## Ni2RhPt (I-4m2)
r²SCAN results
magnitude of the Ni spin magnetic moment with spin-orbit coupling: 0.91 Bohr magnetons
magnitude of the Rh spin magnetic moment with spin-orbit coupling: 0.88 Bohr magnetons
magnitude of the Pt spin magnetic moment with spin-orbit coupling: 0.43 Bohr magnetons
total spin moment M_spin with spin–orbit coupling (SOC): 2.96 μB per formula unit

## Ra2Ca2Bi2O (I4/mmm)
r2SCAN+rVV10 results
energy above hull (E_hull): 0.0 meV atom⁻¹
crystal binding energy relative to isolated atoms: 3.96 eV/atom
mass density: 7.03 g cm⁻³
formation energy with SOC: -1.704 eV/atom

## CaGaBi2 (P4/nmm)
r2SCAN+rVV10 results
orbital-resolved DOS at EF for Ca 3d (eV⁻¹ per Ca atom): 0.20
orbital-resolved DOS at EF for Ga 4s (eV⁻¹ per Ga atom): 0.16
orbital-resolved DOS at EF for Ga 4p (eV⁻¹ per Ga atom): 0.23
orbital-resolved DOS at EF for Bi 6s (eV⁻¹ per Bi atom): 0.032
orbital-resolved DOS at EF for Bi 6p (eV⁻¹ per Bi atom): 0.32

## NbV2B4 (Immm)
r²SCAN results
CIE L*: 77
CIELAB a*: 1
b* (CIELAB color): 3
chroma (C*ab): 3